When Mn₄Ir₃Ga (Pmmm) is calculated with r²SCAN (remark: with spin-orbit coupling), the E_compound − E_competing phases is 61 meV atom⁻¹.
When Al₂Ti₃O₅ (P1̄) is calculated with r2SCAN+U, the E_compound − E_competing phases is 85 meV atom⁻¹.
When Au₂S (aurous sulfide) (Pn3̄m) is calculated with r2SCAN+rVV10 (remark: with spin-orbit coupling), the E_compound − E_competing phases is 58 meV atom⁻¹.
We ran r2SCAN+U+rVV10 on NiIrCl5 (P-3) and found that its E_compound − E_competing phases is 1 meV atom⁻¹.
When Nb₅B₃ (P2/m) is calculated with r²SCAN, the E_compound − E_competing phases is 26 meV atom⁻¹ and the total density of states (TDOS) at EF is 0.33 per eV per atom.
When BiMnO₃ (bismuth manganite) (Pnma) is calculated with r²SCAN (remark: with spin-orbit coupling), the E_compound − E_competing phases is 65 meV atom⁻¹.
We ran r²SCAN on MgCd₂Se₃ (Cmc2₁) and found that its E_compound − E_competing phases is 2 meV atom⁻¹ and its cohesive energy per atom is 2.90 eV per atom.
We ran r²SCAN on MnNiCu₂Al₂ (P4/mmm) and found that its E_compound − E_competing phases is 41 meV atom⁻¹ and its total density of states (TDOS) at EF is 0.32 per eV per atom.
We ran r²SCAN on Mg₂Fe₃GeSi₂N₈ (P1) and found that its E_compound − E_competing phases is 70 meV atom⁻¹ and its total density of states (TDOS) at EF is 0.36 per eV per atom.